Simulation summary

compound; functional; work of separation [J/m²]; shortest distance across the interface [angstrom]; interface dipole Δ [eV]
HoNiSb(110) (F-43m) on a NbO2(100) (I4_1/a) substrate; r²SCAN+rVV10; 1.54; 2.00; -0.04